Simulation summary

We ran r²SCAN+U on MnP2O7 (space group P21/c) and found that its formation energy from the elements is -2.25 eV/atom. We ran r²SCAN+U on CuSeO$_4$ (space group C2/c) and found that its zz component of the Cu electric-field-gradient tensor in its principal axis system is -11.9 ×10²¹ V/m², its EFG asymmetry parameter η at the Cu site is 0.07, its unsigned quadrupole coupling constant (QCC) of Cu is 63.5 MHz, its highest nuclear quadrupole resonance frequency of copper is 31.8 MHz, its zz component of the Se electric-field-gradient tensor in its principal axis system is 0.64 ×10²¹ V/m² and its EFG asymmetry parameter η at the Se site is 0.98. When Ca$_2$MnTiO$_6$ (space group I4/m) is calculated with r²SCAN+U, the density ρ is 4.31 g/cm3. We ran PET-OMat-S (machine-learned potential) on NaInTe$_2$ (space group P$\bar{3}$m1) and found that its formation energy from the elements is -0.54 eV/atom. When electrons in Ba4Bi3SbO12 (space group C2/m) is calculated with HSE06+SOC, the Seebeck coefficient S at T = 600 K and doping concentration 1e+18 cm⁻³ is -547 μV/K, the Seebeck coefficient S at T = 600 K and doping concentration 1e+19 cm⁻³ is -354 μV/K, the Seebeck coefficient S at T = 600 K and doping concentration 1e+20 cm⁻³ is -189 μV/K and the Seebeck coefficient S at T = 600 K and doping concentration 1e+21 cm⁻³ is -60 μV/K. When PbInSnBr$_5$ (space group C2/c) is calculated with r²SCAN+rVV10, the zz component of the Pb electric-field-gradient tensor in its principal axis system is 11.7 ×10²¹ V/m², the EFG asymmetry parameter η at the Pb site is 0.59, the zz component of the In electric-field-gradient tensor in its principal axis system is 4.46 ×10²¹ V/m², the EFG asymmetry parameter η at the In site is 0.59, the unsigned quadrupole coupling constant (QCC) of In is 83.3 MHz and the highest nuclear quadrupole resonance frequency of indium is 13.5 MHz. When quaternary Heusler MnFeCoGa is calculated with r2SCAN meta-GGA, the unscreened free-carrier plasma energy ħω_p is 2.09 eV, the first (lowest) plasmon energy is 15.78 eV, the solar energy absorption of an opaque layer is 44 %, the visible transmittance T$_{vis}$ at a film thickness of 10 nm is 17 % and the avg. Im ε$_{inter}$ for λ from 800 to 2500 nm is 37. When C$_{12}$H$_{18}$O$_4$ (space group P$\bar{1}$) is calculated with r²SCAN+rVV10 shifted to the HSE06 gap, the real part of the refractive index at 589 nm with the electric field 36° off the a axis is 1.58, the principal refractive index at 589 nm (45° from b) is 1.60 and the principal refractive index at 589 nm (48° from b) is 1.63. When SrZnO$_2$ (space group R$\bar{3}$m) is calculated with r²SCAN shifted to the HSE06 gap, the direct optical absorption onset E$_{onset}$ at 1 μm⁻¹ is 4.50 eV, the calculated optical absorption onset relative to E$_g$ is 0.63 eV, the direct optical absorption onset E$_{onset}$ at 10 μm⁻¹ is 4.96 eV, the linear absorption coefficient (direct transitions, 589 nm) is 0.00 per μm and the ideal solar cell efficiency η (thickness L = 0.5 μm, direct absorption) is 0.0 %. When Cs$_2$GaTiCl$_6$ (space group Immm) is calculated with r²SCAN+U+rVV10 shifted to the HSE06 gap, the direct optical absorption onset E$_{onset}$ at 10 μm⁻¹ is 4.03 eV, the linear absorption coefficient (direct transitions, 589 nm) is 0.00 per μm and the ideal solar cell efficiency η (thickness L = 0.5 μm, direct absorption) is 3.5 %. We ran r²SCAN+U on magnetoplumbite-type LaFe$_{12}$O$_{19}$ and found that its mean atomic volume is 10.8 Å^3/atom. We ran r²SCAN+rVV10 on non-crystalline SnO$_2$-WO$_3$-Ga$_2$O$_3$ (20.4 mol% WO$_3$ and 7.5 mol% Ga$_2$O$_3$, balance SnO$_2$) (remark: a learned potential made the glass) and found that its density ρ is 6.494 g/cm3, its Young's modulus is 107.674 GPa, its mean cationic coordination number ⟨CN⟩ is 5.556, its avg. bond length is 2.007 Å and its formation energy relative to the pure elements is -1.866 eV/atom. We ran revTPSS on Li$_5$AgCu$_4$ (space group Cmmm) and found that its N(E) within ~0.2 eV of E$_F$ is 0.317 states/eV per atom. When SrIn$_7$ (space group Fm$\bar{3}$m) is calculated with r2SCAN meta-GGA, the unscreened free-carrier plasma energy ħω_p is 7.02 eV, the first (lowest) plasmon energy is 11.13 eV, the −ε$_1$/ε$_2$ at 633 nm is 2.2, the solar energy absorption of an opaque layer is 14 %, the visible transmittance T$_{vis}$ at a film thickness of 10 nm is 20 % and the avg. Im ε$_{inter}$ for λ from 800 to 2500 nm is 69. When C$_{15}$H$_{13}$N$_3$O$_2$ (space group Pc) is calculated with r²SCAN+rVV10, the number of 2p electrons per nitrogen atom in filled states is 2.7 and the occupied N 2p band centre relative to the VBM is -6.16 eV. When Sc$_3$GaAl$_2$N$_6$ (space group Cm) (uniaxially strained by -0.8% along [001]) is calculated with r2SCAN meta-GGA, the calculated E$_g$ is 2.69 eV. We ran r2SCAN meta-GGA on an Ag$_5$Al$_4$(001) slab (space group Cmcm) and found that its γ$_{surf}$ is 0.73 J m⁻². We ran r²SCAN+U on SnGeVO$_6$ (space group P4$_2$nm) and found that its number of 4p electrons per germanium atom in filled states is 0.9, its occupied Ge 4p band centre relative to the VBM is -5.15 eV, its number of 3d electrons per vanadium atom in filled states is 2.9, its occupied V 3d band centre relative to the VBM is -2.82 eV, its number of 2p electrons per oxygen atom in filled states is 5.0 and its occupied O 2p band centre relative to the VBM is -3.15 eV. We ran r²SCAN with HSE06 band edges on the Li$_{Ca}$ defect in CaGe$_4$O$_9$ (space group C2) and found that its emission FWHM at 300 K for electron capture in charge state 0 is 0.73 eV. When SrNb$_5$O$_8$ (space group P4/m) is calculated with r2SCAN meta-GGA, the unscreened free-carrier plasma energy ħω_p is 2.37 eV, the minimum Drude plasma frequency over polarization directions is 2.16 eV, the first (lowest) plasmon energy is 3.05 eV, the interband absorption onset energy is 0.55 eV, the transparency window width above the plasmon energy is 0.00 eV and the solar energy absorption of an opaque layer is 65 %. When Au$_3$SiBi (space group Imma) is calculated with r2SCAN meta-GGA, the calculated E$_g$ (with SOC) is 0.00 eV. We ran r²SCAN+rVV10 with HSE06 band edges on the MgS(100) [Fm$\bar{3}$m]/GaSb(110) [F$\bar{4}$3m] heterojunction and found that its E$_v$(MgS) - E$_v$(GaSb) is -1.33 eV and its E$_c$(MgS) - E$_c$(GaSb) is 1.89 eV. When Ag$_2$HfF$_6$ (space group P$\bar{6}$2m) (T/K = 300) is calculated with r2SCAN meta-GGA, the single-grain lattice thermal conductivity κ$_l$ (a axis, 100 nm grain) is 0.98 W/(m K), the κ$_L$ along b in a single 100 nm grain is 0.98 W/(m K) and the grain-interior phonon thermal conductivity parallel to c at 100 nm grain size is 3.0 W/(m K). We ran GGA-PBEsol on NaBa2O (space group Cmme) and found that its mean atomic volume is 42.3 Å^3/atom.